With DFT-r2SCAN, we obtain for Ge [P43212] an a-axis lattice thermal conductivity at 300 K (r2SCAN, phonon BTE) of 19.35 W/m-K, a component of the lattice thermal conductivity tensor along b at 300 K (DFT-r2SCAN, BTE) of 19.35 W/m-K, a c-axis lattice thermal conductivity at 300 K from the Boltzmann transport equation with r2SCAN of 13.89 W/m-K, a κ-weighted median phonon MFP (r2SCAN, BTE, 300 K) of 368.3 nm, a Tr(κ_L)/3 of the isotopically pure material at 300 K (BTE, r2SCAN functional) of 18.18 W/m-K and a four-phonon contribution to the total scattering rate of heat-carrying phonons at 300 K (BTE, r2SCAN) of 5.8 %. Measurements on Ge (diamond, Fd-3m) find a thermal conductivity of 60 W/(m K) and a thermal conductivity of 0.6 W/(cm K) (300 K).

With r²SCAN+U, we obtain for TiGeF6 [Fm-3m] a bulk elastic modulus of 66 GPa.

With r²SCAN+U, we obtain for Mn2Eu2BaO7 [Cmcm] a calculated VBM–CBM gap of 0.0 eV.

Calculations on TiAl2Ca3O8 [P21] with DFT-r2SCAN yield an electron density-of-states effective mass of 3.1 m₀, an effective DOS N_c (T = 300 K) of 1.4e+20 per cm³, an energy separation between the two lowest conduction bands of 0.03 eV, a hole effective mass of 1.7 m₀, a hole density-of-states effective mass of 3.1 m₀ and a N_V (300 K) of 1.4e+20 per cm³.

With r²SCAN+rVV10, we obtain for Al4AgTe7 [Pmn21] an occupied Te 5p band center relative to the Fermi level of -2.37 eV.

With rVV10, we obtain for Sr2IrNi [R3m] an electronic density of states near the Fermi level (within about 0.2 eV) of 1.421 states/eV per atom and an average Fermi velocity of 1.957 10⁵ m/s.

With DFT-HSE06, we obtain for ordered Cd0.75Hg0.25S0.75Te0.25 [R3m] a calculated direct gap E_g,dir of 1.191 eV.

With DFT-r2SCAN, we obtain for AuNa3O2 [P42/mnm] (at a temperature of 300 K) a force from third-order IFCs as % of that from second-order IFCs at classical thermal displacements of 25, a percent of heat-carrying phonon scattering due to four-phonon processes of 11 and a percentage contribution of tunneling to thermal conductivity of 11.

With DFT-r2SCAN, we obtain for zinc-blende magnesium selenide [F-43m] (biaxially strained by -1.5% in the (001) plane) a min. optical phonon freq. at Γ (imag. as negative) of 274.1 cm^-1, a relative permittivity ε_r (electronic contribution, averaged over directions) of 4.247, a directionally averaged long-wavelength refractive index of 2.061 and an optical birefringence (extraordinary minus ordinary) of 0.006. Experimentally, unstrained MgSe (halite type, Fm-3m) has a refractive index of 2.48 (at 589 nm). Experimentally, unstrained MgSe (rock-salt, Fm-3m) has an electronic permittivity of 5.95.

With DFT-r2SCAN, we obtain for TcMg2Na3O6 [C2/m] a site-projected magnetic moment of Tc of 1.15 μB.

Calculations on C12H21NO [P21] with r²SCAN+rVV10 yield an elastic shear modulus of 6.8 GPa, a tensile modulus of 17.2 GPa, a Poisson's coefficient ν of 0.25, a calculated density of 1.22 g/cm3, a bulk modulus B of 10.7 GPa and a universal elastic anisotropy (A_U) of 0.78.

Calculations on LaNiGe2Sn [I4mm] (on the lattice of LaPtGe2Sn) with DFT-PBEsol yield a min. optical phonon freq. at Γ (imag. as negative) of 77.62 cm^-1.